barium silver arsenide (Ba3Ag4As4) (No. 71) by r2SCAN+rVV10 → bulk modulus 61 GPa
Na4NiO6Te (No. 2) by r2SCAN+U → mean Bader basin volume (Na) 7.9 Å³, mean Bader basin volume (Ni) 9.4 Å³, mean Bader basin volume (Te) 8.8 Å³, mean Bader basin volume (O) 14.5 Å³
calcium osmium fluoride (CaOsF6) (No. 148) by r2SCAN meta-GGA → sizes of spin moments (with spin-orbit coupling, Os) 0.96 μB
ZrCu4Sn intermetallic (No. 216) by MACE-MPA-0 (machine-learned potential) → lowest optical phonon at the zone centre (negative if imaginary) 70.68 cm⁻¹
VPd2Au (P4/mmm), on the lattice of VPd2Cu by PBEsol+DMFT → largest lasting moment of a d shell in the paramagnet 0.607 μB, largest instantaneous moment of a d shell 2.023 μB, mass enhancement of the quasiparticles 1.408
C10H12CdN4O4 (P-1) by r2SCAN+rVV10 → vibrational free energy (50 K) 200 meV/atom, vibrational free energy (100 K) 198 meV/atom, vibrational free energy (200 K) 192 meV/atom, vibrational free energy (298 K) 182 meV/atom, vibrational free energy (600 K) 131 meV/atom, vibrational free energy (1000 K) 25 meV/atom
amorphous O66.67Sn33.33, Al on the Sn site (Al_Sn), site-averaged by r2SCAN meta-GGA (remark: the same calculation in HSE06 failed its lab check; a learned potential made the glass) → transition level above valence band (0/-1) 0.26 eV
BaP2S8Te (No. 148) by r2SCAN meta-GGA → nearest neighbours (P–S) 1.99 Å, nearest neighbours (Te–S) 2.70 Å, nearest neighbours (Ba–S) 3.46 Å
ordered MgTe0.5S0.5 (No. 122) by HSE06 hybrid DFT → calculated least direct gap 3.40 eV, calculated band gap with spin-orbit coupling 3.27 eV, calculated least direct gap with spin-orbit coupling 3.27 eV
ScNbNi14 intermetallic (No. 123) by r2SCAN meta-GGA → resistivity times mean free path along worst axis 22.2 ×10⁻¹⁶ Ω m², spin polarisation of current 44 %
S3Sb16 (No. 166) by r2SCAN+rVV10 → states at the Fermi level 0.11 per eV per atom
ordered Ge0.125Si0.875 (No. 35) by PET-OMAD-S (machine-learned potential) → volume 21.4 Å³ per atom